Task: estimate the DFT-PBE result for CSi$_{9}$ in #160.
Answer: unit-cell volume (hexagonal axes) 554.1 Å³ and number of atoms in the cell 30

Q: What does N12 give for TiVPd$_{2}$Si$_{4}$ in #123?
A: The unit cell volume (Z = 1) is 108.2 Å³.

Task: estimate the BLYP result for Co$_{2}$PdSn$_{4}$ in #166.
Answer: conventional cell volume (hexagonal axes, Z = 3) 439.7 Å³ and volume per atom 20.94 Å³

Q: What does DFT-HSE06 give for Th$_{2}$N$_{2}$Te in #164?
A: The unit cell volume is 108.6 Å³ and the number of atoms in the cell is 5.

Q: What does DFT-r2SCAN give for InAlS2 in C2/c?
A: The cell volume V is 396.9 Å³ and the number of formula units Z is 4.

Q: What does SevenNet-0 (machine-learned potential) give for LaNbO$_{4}$ in #13?
A: The unit-cell volume (Z = 2) is 170.1 Å³.

Q: What does DFT-r2SCAN give for CaAu$_{2}$Al$_{5}$ in #71?
A: The unit cell volume (Z = 2) is 301.4 Å³.

Q: What does PET-OMat-S (machine-learned potential) give for B4SbAs3 in P-43m?
A: The cell volume is 120.5 Å³ and the number of formula units Z is 1.

Task: estimate the DFT-r2SCAN result for CaZrNi2As2 in P63/mmc.
Answer: unit cell volume 210.5 Å³ and number of formula units Z 2

Task: estimate the DFT-HSE06 result for Mn$_{6}$Cu$_{2}$In in #71 (remark: not the ground state; doubtful).
Answer: unit cell volume 213.8 Å³ and number of formula units Z 2

Q: What does PET-OMat-S (machine-learned potential) give for NiZnAs in #216?
A: The cell volume V (12 atoms) is 183.4 Å³.

Task: estimate the TM result for Rb$_{2}$InAsBr$_{6}$ in #148.
Answer: unit cell volume (hexagonal axes) 1024 Å³ and number of atoms in the cell 30

Task: estimate the DFT-r2SCAN result for Ta$_{3}$Sb$_{2}$ in #166.
Answer: unit cell volume (hexagonal axes) 634.8 Å³ and number of formula units Z 6

Task: estimate the PET-OMAD-S (machine-learned potential) result for In$_{3}$BN$_{3}$P in #156.
Answer: unit cell volume 117.6 Å³ and number of formula units Z 1

Task: estimate the DFT-PBEsol result for Ruddlesden-Popper Ba$_{3}$Zr$_{2}$S$_{7}$ in #139.
Answer: unit cell volume (Z = 2) 627.4 Å³

Task: estimate the WC result for CsSnFBr2 in P21/m.
Answer: unit cell volume (Z = 2) 304.1 Å³